DFT results

With r2SCAN+rVV10, we obtain for monoclinic CsBi5Fe6O17 (C2) a maximum magnetic moment on an individual atom of 3.67 μB, a saturation magnetization of 0.00 T and an energy advantage of parallel spin alignment over the best alternative arrangement of -260 meV per magnetic atom. Calculations on In3Se4 (R-3m) (at 2 GPa) with HSE06+D3(BJ) yield a calculated bandgap of 0.0 eV. Measurements on In3Se4 (phase not stated) find an optical gap of 0.55 eV (approximate, self-doped n-type). With GGA-PBEsol, we obtain for monoclinic Sr2Y2CuAgSeSTe4 (Cm) (superlattice period 2 + 2) a ΔEf of -1.4 eV per atom. Calculations on tetragonal ordered Mg0.5Cd0.5Te (P-4m2) with SevenNet-0 (machine-learned potential) yield an elastic constant C44 of 14.50 GPa, a polycrystalline Poisson's ratio ν (Hill average) of 0.364, a polycrystalline longitudinal elastic wave velocity vl of 3.335 km/s, a polycrystalline transverse sound velocity of 1.542 km/s and a Debye characteristic temperature from elastic data of 157.5 K. Calculations on orthorhombic Mg2Mn2SiGe (Imma) with r²SCAN (remark: not the ground state) yield an average volume per atom of 17 Å³/atom. With r2SCANh, we obtain for a substitutional arsenic impurity at the phosphorus site (As(P)) in tetragonal Hg2SnSiP4 (I-4) (1 of 16 replaced) a calculated widest DOS gap near the Fermi level EF of 1.219 eV and a calculated occupied-unoccupied gap of 1.219 eV. With r2SCAN+rVV10, we obtain for cubic ScAl3(100) deposited on tetragonal Cu2CdSnS4(001) a shortest film–substrate distance of 2.60 Å and an interfacial dipole of -0.684 eV. Calculations on rhombohedral ScZrPt6 (R-3m) with r²SCAN yield a net spin moment of 0.0 μB/atom. With r2SCAN+U, we obtain for orthorhombic ZnCoPdO4 (Imma) a Zn phonon band center of 176 1/cm, a Co phonon band center of 221 1/cm, a Pd phonon band center of 266 1/cm and an O phonon band center of 459 1/cm. Calculations on Cd on Ga's site in wurtzite GaN (P63mc) with r2SCAN with HSE06 band edges yield an unpaired electron count at charge 0 of 1 and an unpaired electron count at charge -1 of 0.00. With r²SCAN, we obtain for Ti2CrRu (P4/mmm) an average volume of titanium atoms by Bader partitioning of 10.2 Å3, an average volume of chromium atoms by Bader partitioning of 15.8 Å3 and an average volume of ruthenium atoms by Bader partitioning of 21.9 Å3. Calculations on VCoRhCu (F-43m) with r²SCAN yield a shortest Co–Cu bond length of 2.51 Å, a shortest V–Co bond length of 2.51 Å and a shortest V–Rh bond length of 2.51 Å. Calculations on the (105) surface of Ti3Pd2 (P4/mmm) with r²SCAN yield an electron work function of 4.0 eV. Calculations on orthorhombic Co2Ni3Pt3 (Immm) with r²SCAN yield a cobalt electric field gradient (Vzz) of -3.19 ×10²¹ V/m², a η of the EFG at Co of 0.32, a magnitude of the Co quadrupole coupling constant of 32.4 MHz and a highest nuclear quadrupole resonance frequency of cobalt of 6.87 MHz. Calculations on AgNi2Au2Sn (Imm2) with HSE (remark: doubtful: the cell and its end members may not have kept one structure) yield a mixing energy relative to AgNi4Sn and AgAu4Sn in the F-43m structure of 30.11 meV/atom. With r²SCAN, we obtain for monoclinic Ba4Pt2Au5 (P2/m) a calculated E_gap with SO coupling of 0.00 eV.